Calculated properties

- WMoSc2Mg2O8 (C2/m): r2SCAN+D3(BJ)-ATM (remark: not the ground state) magnetic moment 0.00 μB per formula unit